DFT results

## intermetallic Mg2Pd2Al in Immm
DFT-PBEsol results
conventional cell volume: 171.8 Å³
number of formula units Z: 2